Simulation summary

Ni3FeZr2 (space group No. 166) / DFT (r2SCAN) / absorption of a small sphere in water (400 to 700 nm): 12 μm²/μm³ / absorption of a small sphere in water (700 to 1350 nm): 4.0 μm²/μm³
PtPd3La2As4 (space group No. 115) / DFT (r2SCAN) / absorption of a small sphere in water (400 to 700 nm): 18 μm²/μm³ / absorption of a small sphere in water (700 to 1350 nm): 8.0 μm²/μm³